First-principles data

r2SCAN gives CaAuO2 (C2/m) a cell volume (Z = 4) of 224.9 Å³.
r2SCAN predicts that In3NAs2 (P3m1) has a cell volume (6 atoms) of 143.4 Å³ and a volume per atom of 23.89 Å³.
r2SCAN predicts that Ba7O2(O2)5 (Cmcm) has a unit cell volume (76 atoms) of 1373 Å³ and a volume per atom of 18.07 Å³.
r2SCAN gives KGdS2 (R-3m) a unit-cell volume (hexagonal axes, 12 atoms) of 318.0 Å³ and a volume per atom of 26.50 Å³.
r2SCAN gives Hf2VC3 (P21/m) a conventional cell volume of 135.1 Å³ and a number of formula units Z of 2.
PBEsol predicts that Ba2CaWS6 (I4/m) has a volume of the unit cell of 484.4 Å³ and a number of atoms in the cell of 20.
PBEsol predicts that Sc2SiSe (P4/mmm) has a volume of the conventional unit cell of 78.53 Å³ and a number of formula units Z of 1.
LDA gives ordered W0.5Mo0.5S2 (P-6m2) a unit cell volume (6 atoms) of 101.9 Å³.
PBEsol predicts that Sn3As2Se3Te3 (C2/m) has a conventional cell volume of 585.9 Å³, a number of formula units Z of 2 and a volume per atom of 26.63 Å³.
PBEsol predicts that Li2CdSi (P-6m2) has a volume of the conventional unit cell (4 atoms) of 70.89 Å³.
r2SCAN gives Ba3HfNb2O9 (P-3m1) a volume of the unit cell of 211.1 Å³, a number of formula units Z of 1 and a volume per atom of 14.07 Å³.
r2SCAN predicts that Sc12MgNi6 (Im-3) has a cell volume V (38 atoms) of 744.8 Å³ and a volume per atom of 19.60 Å³.
r2SCAN+rVV10 gives RbTlHg2Br8 (P-1) a unit cell volume of 407.6 Å³ and a number of formula units Z of 1.
r2SCAN+rVV10 gives PtPb (P63/mmc) a volume of the unit cell (4 atoms) of 87.76 Å³.
PBE gives Cs2CrSe2 (Ibam) a volume of the conventional unit cell of 742.4 Å³ and a number of atoms in the cell of 20.
SevenNet-l3i5 (machine-learned potential) predicts that Ru3NiGeSi3 (Pm) has a cell volume V of 110.0 Å³ and a number of atoms in the cell of 8.
PBEsol gives AlGaIn6N6P2 (Cm) a volume of the unit cell of 519.9 Å³, a number of formula units Z of 2 and a volume per atom of 16.25 Å³.
r2SCAN+rVV10 predicts that BaMo2O7 (barium dimolybdate) (I4/mmm) has a cell volume V of 254.6 Å³, a number of formula units Z of 2 and a volume per atom of 12.73 Å³.
r2SCAN+rVV10 predicts that Ni2TaGa (Fm-3m) has a volume of the unit cell (16 atoms) of 205.9 Å³.
r2SCAN+rVV10 predicts that In2AlN3 (Cc) has a unit-cell volume (24 atoms) of 324.7 Å³ and a volume per atom of 13.53 Å³.
r2SCAN+U predicts that Fe2GeO5 (I41/amd) has a cell volume (Z = 4) of 386.9 Å³ and a volume per atom of 12.09 Å³.
MACE-MPA-0 (machine-learned potential) gives pucherite (BVO) a cell volume of 329.8 Å³, a number of formula units Z of 4 and a volume per atom of 13.74 Å³.
r2SCAN predicts that Nb2V4O9 (Cc) has a unit cell volume of 642.6 Å³, a number of formula units Z of 4 and a volume per atom of 10.71 Å³.
HSE06 gives LiAgGa2Te4 (I-4) a unit cell volume of 486.2 Å³, a number of formula units Z of 2 and a volume per atom of 30.38 Å³.
BEEF-vdW gives ZrPt2S2Se4 (Cm) a volume of the unit cell (Z = 2) of 440.8 Å³ and a volume per atom of 24.49 Å³.
rMS-RPBEl gives NiPtSi4 (P21212) a unit-cell volume (12 atoms) of 176.4 Å³ and a volume per atom of 14.70 Å³.
r2SCAN predicts that RbKNaAs (F-43m) has a volume of the unit cell of 478.4 Å³ and a number of atoms in the cell of 16.
PBEsol predicts that Y7Zn2H10 (I4/mmm) has a volume of the unit cell of 517.9 Å³ and a number of atoms in the cell of 38.
r2SCAN predicts that alpha-germanium monotelluride (R3m) has a cell volume V (hexagonal axes, Z = 3) of 166.1 Å³.
LDA predicts that Sc4Au3In (R-3m) has a cell volume V (hexagonal axes) of 448.9 Å³ and a number of atoms in the cell of 24.
r2SCAN gives Sc3AlN4 (R-3m) a volume of the conventional unit cell (hexagonal axes) of 256.0 Å³ and a number of formula units Z of 3.
r2SCAN predicts that ScMg3 (P4/nmm) has a conventional cell volume (Z = 2) of 184.0 Å³.